Formula & Space group & System & Method & Room-temperature width of the acceptor's emission band [eV] & Defect's Huang-Rhys factor \\
\hline
Na4Zn3S5 & #62 & P incorporated on the S sublattice (P_S) & r2SCAN & 0.44 & 22.4 \\
PbTiO3 (lead titanate) & #148 & N incorporated on the O sublattice (N_O) & the study of a defect (r²SCAN+rVV10, along one configuration coordinate) & 0.58 & 16.3 \\